Simulation summary

Ba2RuSnO6 (space group P4/mmm, No. 123) / MACE-MPA-0 (machine-learned potential) / unit cell volume (10 atoms) 141.5 Å³
Bi2Ge3O9 (space group P63/m, No. 176) / r2SCAN / unit cell volume (28 atoms) 420.6 Å³
In4GaAs5 (space group Cm, No. 8) / r2SCAN / unit-cell volume 546.0 Å³ / number of formula units Z 2
Ti3B3N (space group Cmcm, No. 63) / r2SCAN+rVV10 / unit cell volume (28 atoms) 262.4 Å³
alpha2-trititanium aluminide / PBE / unit cell volume (8 atoms) 133.5 Å³
Zr3TiSe8 (space group Immm, No. 71) / HSE06 / volume of the conventional unit cell 1224 Å³ / number of formula units Z 4
BaRhAs2 (space group R-3m, No. 166) / HSE06 / volume of the conventional unit cell (hexagonal axes, Z = 3) 267.9 Å³
Nb5Mo (space group P-3m1, No. 164) / r2SCAN / unit cell volume (Z = 1) 105.2 Å³ / volume per atom 17.54 Å³
BaLaAuO4 (space group I4mm, No. 107) / OFR2 / unit cell volume 220.7 Å³ / number of atoms in the cell 14
Co3GaN (space group Pm-3m) / LAK (remark: doubtful) / conventional cell volume 54.65 Å³ / number of formula units Z 1
CuPt-ordered In2AsSb (space group R3m, No. 160) / r2SCAN / unit cell volume (hexagonal axes) 382.2 Å³ / number of formula units Z 3
C15 HfCr2 / PBE / cell volume V (24 atoms) 356.7 Å³ / volume per atom 14.86 Å³
SnSiGe2 (space group Cm, No. 8) / PET-OMAD-S (machine-learned potential) / unit cell volume 392.9 Å³ / number of atoms in the cell 16
Ba3Sc2P4 (space group I41/acd, No. 142) / r2SCAN / cell volume 4451 Å³ / number of formula units Z 16
stannite-type CZTS / PBEsol / conventional cell volume 311.9 Å³ / number of formula units Z 2
hafnium monosulfide (space group I41md, No. 109) / LDA / unit cell volume (8 atoms) 130.4 Å³
Cs(H2S)2(SeH) (space group Pmc21, No. 26) / HSE06 / unit cell volume 393.3 Å³ / number of formula units Z 2 / volume per atom 21.85 Å³
Hf5FeRh4 (space group P4/mmm, No. 123) / r2SCAN / conventional cell volume 169.7 Å³ / number of formula units Z 1
Mg2STe (space group P4/mmm) / PET-OMAD-S (machine-learned potential) / unit cell volume 87.25 Å³ / number of atoms in the cell 4 / volume per atom 21.81 Å³
silicon / WC / conventional cell volume 163.1 Å³ / number of atoms in the cell 8
Si5Ge4Sn (space group Imm2, No. 44) / r2SCAN / unit cell volume 448.5 Å³ / number of formula units Z 2
Au4Li3 (space group Immm, No. 71) / r2SCAN / volume of the conventional unit cell (14 atoms) 217.5 Å³ / volume per atom 15.54 Å³
HgPbS2 (space group P-4m2, No. 115) / MACE-MPA-0 (machine-learned potential) / unit cell volume 126.4 Å³ / number of atoms in the cell 4 / volume per atom 31.60 Å³
Ba10CuB5N12 (space group P42/m) / r2SCAN / unit cell volume 1110 Å³ / number of formula units Z 2 / volume per atom 19.82 Å³